Computed values

Q: What does DFT (r2SCAN) give for CaO4Y2 in Fd-3m?
A: The CBM shift per unit temperature at 300 K excluding lattice expansion is -0.13 meV/K, the zero-point shift ΔE_CBM excluding lattice expansion is -175 meV and the conduction band edge shift at 300 K (fixed lattice) is -189 meV.

Q: What does hybrid DFT (HSE06) give for Ca7AlRu16O48 in Cm?
A: The calculated band-gap energy is 0.7 eV.

Task: estimate the DFT (r2SCAN) result for Rh5Zn4Ga in P4/mmm.
Answer: plasma frequency 6.3 eV, rms Fermi velocity √⟨v_F²⟩ 0.73 ×10⁶ m/s, density of states at the Fermi level for both spins 0.38 per eV per atom, λe-ph 0.16, transport electron-phonon coupling constant 0.17 and λtr-weighted median phonon energy 15 meV

Q: What does HSE06 with spin–orbit coupling give for electron transport in Ba2F10Mg3 in C2/m?
A: The thermoelectric power (TEP) at 300 K with doping of 1e+18 per cubic centimetre is -405 uV/K, the thermoelectric power (TEP) at 300 K with doping of 1e+19 per cubic centimetre is -214 uV/K and the thermoelectric power (TEP) at 300 K with doping of 1e+20 per cubic centimetre is -68 uV/K.